Computed values

Task: estimate the r2SCAN+SOC result for p-type carriers in BeP2 (beryllium diphosphide) [P21/c].
Answer: Seebeck coefficient (1e+18 cm⁻³ doping, 300 K) 515 μV/K, Seebeck coefficient (1e+19 cm⁻³ doping, 300 K) 318 μV/K, Seebeck coefficient (1e+20 cm⁻³ doping, 300 K) 134 μV/K and Seebeck coefficient (1e+21 cm⁻³ doping, 300 K) 30 μV/K

Task: estimate the HSE06 result for CaLaH5 [I41md].
Answer: calculated minimum vertical gap between the valence and conduction bands 1.65 eV and calculated band gap with SOC 1.65 eV

Q: What does r²SCAN give for Mg5In6 [P-1]?
A: The stiffness coefficient c44 is 20.9 GPa, the stiffness coefficient c55 is 18.3 GPa, the stiffness coefficient c66 is 16.8 GPa, the stiffness coefficient c14 is -0.1 GPa, the stiffness coefficient c15 is 0.3 GPa and the stiffness coefficient c16 is -0.2 GPa.

Q: What does r2SCAN+rVV10 give for C13H11NS2 [P-1]?
A: The main component Vzz of the EFG tensor at N is -9.27 ×10²¹ V/m², the asymmetry parameter of the electric field gradient at N is 0.29, the abs(CQ) for N is 4.58 MHz and the highest pure quadrupole resonance frequency of nitrogen is 3.77 MHz.

Task: estimate the r2SCAN+rVV10 result for C10H12Nd2O14 [P-1].
Answer: average Bader volume per Nd atom 15.8 Å3, average Bader volume per H atom 4.4 Å3, average Bader volume per C atom 6.4 Å3 and average Bader volume per O atom 15.6 Å3

Task: estimate the r2SCAN shifted to the HSE06 gap result for Bi9Si6O26 [P1].
Answer: RI at 589 nm (almost normal to the bc plane) 2.08, real part of the refractive index at 589 nm with the electric field 44° off the b axis 2.22 and n at 589 nm along the indicatrix axis 15° from the crystallographic c axis 2.44

Task: estimate the r2SCAN+U+rVV10 result for TlCrSn2Cl8 [P-1].
Answer: CBM effective mass 3.20 mₑ

Task: estimate the r2SCAN+rVV10 result for ordered Rb2.5Na0.5As [P63/mmc].
Answer: nearest-neighbour bond length d(Na–As) 2.74 Å, nearest-neighbour bond length d(Rb–As) 3.51 Å and nearest-neighbour bond length d(Rb–Na) 3.51 Å

Q: What does r2SCAN+rVV10 give for the Pt3Sn(111)–WO3(001) interface (remark: this method failed a lab check: a work of adhesion's change between two substrates)?
A: The work of separation W_sep is 0.57 J m⁻², the Wad (capped at 2γ_metal) is 0.57 J m⁻² and the wetting angle is 132 deg.

Q: What does r2SCAN+SOC give for n-type carriers in MgZrN2 [R-3m]?
A: The Seebeck coefficient (1e+18 cm⁻³ doping, 600 K) is -585 μV/K, the Seebeck coefficient (1e+19 cm⁻³ doping, 600 K) is -388 μV/K, the Seebeck coefficient (1e+20 cm⁻³ doping, 600 K) is -199 μV/K and the Seebeck coefficient (1e+21 cm⁻³ doping, 600 K) is -64 μV/K.

Task: estimate the r2SCAN+rVV10 result for the (001) surface of Ca5Se4S [Immm] (ending in half a plane of CaS over CaSe).
Answer: specific surface energy 0.91 J m⁻²

Task: estimate the r2SCAN+U result for Lu2Ru2O7 [Fd-3m] (remark: the magnetic order is undecided).
Answer: net magnetization 0.00 Bohr magnetons per atom

Task: estimate the r2SCAN with HSE06 band edges result for an interstitial lithium atom (Li_i) in niningerite (magnesium monosulfide) (in the growth that favours it most).
Answer: charge-state +1 formation energy (EF at the VB maximum) -1.20 eV and charge-state 0 formation energy (EF at the VB maximum) 2.58 eV

Task: estimate the r2SCAN shifted to the HSE06 gap result for KCuPaS3 [Cmcm].
Answer: calculated absorption onset energy minus bandgap 0.07 eV, α_dir(589 nm) 0.00 per μm and η_max of an ideal 0.5 μm thick solar cell (direct transitions only) 16.7 %

Q: What does r²SCAN give for ZrCoIrIn [F-43m]?
A: The Fermi-level DOS including spin-orbit effects is 0.30 per eV per atom.

Task: estimate the PET-OMat-S (machine-learned potential) result for Nb6Cu3Ag [Amm2].
Answer: transverse wave speed cT in a polycrystalline solid 2.469 km/s and θD^el 324.2 K

Task: estimate the r2SCAN+rVV10 result for ThTe (thorium monotelluride) [Pm-3m].
Answer: formation energy -1.28 eV atom⁻¹

Q: What does HSE06 give for YNiRhGe2 [I-4m2]?
A: The calculated electronic band gap is 0.00 eV.

Task: estimate the r2SCAN+rVV10 and r2SCAN result for AgCu2NbSe4 [P-42m].
Answer: electron polaron coupling constant α 0.181, stabilisation energy of the electron polaron 4.8 meV, conduction-band polaron mass 1.1 mₑ, Fröhlich α (holes) 0.149, polaronic binding energy of a hole 3.9 meV and polaron effective mass mp* (holes) 0.76 mₑ

Q: What does r²SCAN give for Mg2ScTaO6 [R3]?
A: The maximum longitudinal piezoelectric coefficient e33* is 0.82 C/m², the maximum longitudinal piezoelectric strain constant is 4.9 pC/N, the max. shear d coefficient is 10.5 pC/N, the hydrostatic charge coefficient dh (absolute value) is 0.3 pC/N, the largest longitudinal open-circuit electric field per unit uniaxial stress is 29.8 mV m/N and the maximum piezoelectric coupling k² for the thickness mode is 1.4 %.

Task: estimate the HSEsol result for GaAlBN3 [Imm2].
Answer: calculated lowest direct band-gap energy E_dir 4.649 eV and harmonic mean of the directional hole effective masses 0.626 mₑ

Task: estimate the r²SCAN result for Sc2WRh5B2 [P4/mbm].
Answer: n(B 2p) per atom summed over filled states 2.5 and occupied B 2p band centre relative to EF -4.80 eV

Q: What does r²SCAN give for Na4Ge2S5 [P-1]?
A: The nearest-neighbour bond length d(Ge–S) is 2.19 Å and the nearest-neighbour bond length d(Na–S) is 2.82 Å.

Task: estimate the r2SCAN with HSE06 band edges result for Fe on Ti's site in rutile TiO2 [P42/mnm] (in the growth that favours it most) (remark: further charges may be stable).
Answer: formation energy (EF = Eg/2) 0.47 eV

Q: What does r²SCAN give for Mg6In5Bi [Cmmm]?
A: The Fermi-level DOS including spin-orbit effects is 0.38 per eV per atom.

Q: What does r²SCAN give for amorphous Co35Fe27B24Si14 (remark: a learned potential made the glass)?
A: The mass density ρm is 7.14 g/cm3.

Q: What does HSE12s give for InGa2TeSe2 [Cm]?
A: The calculated electronic band gap is 1.30 eV.

Q: What does r²SCAN give for PbSc2O4 [Pnma]?
A: The rigidity modulus is 74 GPa and the elastic modulus is 191 GPa.

Q: What does r²SCAN give for rock-salt lanthanum monophosphide?
A: The bulk modulus is 76 GPa.
In experiments on it, the bulk modulus is 67 GPa.

Task: estimate the r2SCAN on a learned potential's paths result for arsenic diffusing interstitially in TmPdAs [Pnma] (path: the easiest).
Answer: activation energy for migration 1.12 eV

Task: estimate the HSE06 result for C on O's site next to interstitial Na in α-quartz SiO2 [P3221] (remark: C_O–Na_i(+1) is lower with its parts further apart).
Answer: pair binding energy (energy released on pairing) for (C_O–Na_i)^+1 from C_O^0 + Na_i^+1 -0.06 eV

Task: estimate the r2SCAN+rVV10 result for MnPdTe4 [C2/m].
Answer: exfoliation energy (E_exf) 29.52 meV/Å²